Crystal; Symmetry; Theory; Result
tetragonal Sn2Ga2Sr; I4/mmm; DFT-r2SCAN; "mean Bader basin volume (Sr) 21.3 Å³; mean Bader basin volume (Ga) 22.9 Å³; mean Bader basin volume (Sn) 31.3 Å³"
Co7Ir3; Amm2; DFT-r2SCAN; "mean Bader basin volume (Co) 10.3 Å³; mean Bader basin volume (Ir) 16.2 Å³"
monoclinic PaLa2K2S6; C2/m; r2SCAN+rVV10; "mean Bader basin volume (K) 22.2 Å³; mean Bader basin volume (La) 21.5 Å³; mean Bader basin volume (Pa) 20.4 Å³; mean Bader basin volume (S) 36.2 Å³"
cubic Fe2TaHf; Fm-3m; DFT-r2SCAN; "mean Bader basin volume (Hf) 13.1 Å³; mean Bader basin volume (Ta) 15.9 Å³; mean Bader basin volume (Fe) 15.3 Å³"
trigonal SnZnAcH; P3m1; DFT-r2SCAN; "mean Bader basin volume (Ac) 26.4 Å³; mean Bader basin volume (Zn) 17.3 Å³; mean Bader basin volume (Sn) 34.1 Å³; mean Bader basin volume (H) 8.3 Å³"
monoclinic ScCl4; C2/m; r2SCAN+rVV10; "mean Bader basin volume (Sc) 9.5 Å³; mean Bader basin volume (Cl) 30.8 Å³"
orthorhombic ordered Ba0.7Ca0.3; Amm2; DFT-r2SCAN; "mean Bader basin volume (Ba) 56.1 Å³; mean Bader basin volume (Ca) 65.4 Å³"
tetragonal ZnZrMgSc; P4mm; DFT-r2SCAN; "mean Bader basin volume (Sc) 14.5 Å³; mean Bader basin volume (Mg) 11.2 Å³; mean Bader basin volume (Zr) 29.6 Å³; mean Bader basin volume (Zn) 26.7 Å³"